Simulation summary

compound, symmetry, method, EPC constant λ calculated with r2SCAN
rhombohedral intermetallic La₄Ni₃Sn₄, R3, linear response in r2SCAN, 0.93